Formula; Symmetry; Method; Remark; Result
cesium silver bromide CsAgBr2; No. 63; r²SCAN+rVV10; -; total spin moment 0.00 μB/formula unit
intermetallic MgV10Cu7; No. 12; r2SCAN meta-GGA; -; magnetic moment per formula unit 0.23 μB
GaHgInS2Se2; No. 5; r2SCAN meta-GGA; -; total magnetic moment 0.00 μB per formula unit
K2MoOCl5; I4mm; GGA-PBEsol; other calculations of this phase find no net moment; net magnetic moment 1.00 μB/formula unit
magnesium hafnium oxide Mg3HfO5; No. 194; r2SCAN meta-GGA; -; net moment per formula unit 0.00 μB
titanium iron antimonide Ti4FeSb2; No. 140; GGA-PBEsol; the magnetic order is undecided; magnetic moment 0.6 μB per formula unit
Ru2MoGa; Fm-3m; GGA-PBE; -; magnetic moment per formula unit 0.00 μB
Hf2TaW3; P63/mmc; r2SCAN meta-GGA; -; total spin moment 0.00 μB per formula unit
sodium lead sulfide Na2Pb3S4; No. 12; optB86b-vdW; -; total spin moment per formula unit 0.00 μB
manganese germanide Mn5Ge3; No. 193; r2SCAN meta-GGA; -; net magnetic moment per f.u. 15.35 Bohr magnetons
barium ruthenium oxide BaRu2O6; No. 162; r2SCAN meta-GGA; -; net moment per formula unit 0.00 μB
CsTa26Nb4S4; P4/mmm; r2SCAN meta-GGA; -; magnetic moment 0.00 μB/formula unit
Al2AsP; No. 122; HSE06+D3; -; total magnetic moment 0.00 μB/formula unit
HI; No. 36; r²SCAN+D4; -; total spin moment per formula unit 0.00 μB
intermetallic La2Ni3; No. 64; r2SCAN meta-GGA; -; total moment μ_tot 0.00 μB per formula unit
Cr2CuRuNi2Ga2; C222; DFT-LDA; not the ground state; total magnetic moment 3.69 μB per formula unit
CuZrNS; R-3m; HSEsol; -; net magnetic moment 0.00 μB/formula unit
lithium strontium iridium oxide LiSr2IrO6; No. 87; r2SCAN meta-GGA; -; magnetic moment 2.0 μB per formula unit
Ti2Ru2Pt2Al; I4/mmm; r2SCAN meta-GGA; -; magnetic moment 0.00 μB/formula unit
I2SbZr2; No. 164; GGA-PBE; -; net magnetic moment 0.00 μB/formula unit
copper ruthenium oxide Cu3RuO5; No. 129; r2SCAN meta-GGA; -; net magnetic moment 0.00 μB/formula unit
calcite-type BFeO3; No. 167; r²SCAN+U; -; net magnetic moment per f.u. 0.00 Bohr magnetons
Rb2(OH)2·H2O; Amm2; r²SCAN+rVV10; -; magnetic moment 0.00 μB/formula unit
silver zinc vanadium oxide AgZnVO4; No. 7; r2SCAN meta-GGA; -; total spin moment 0.00 μB/formula unit